First-principles data

With r2SCAN meta-GGA, we obtain for Ge₂Ir₄Sc [P4₂/mnm] an average volume per atom of 16.0 Å^3/atom.
Calculations on B₃InO₉Sr₃ [R3̄] with r2SCAN meta-GGA yield an average volume per atom of 12.3 Å^3/atom.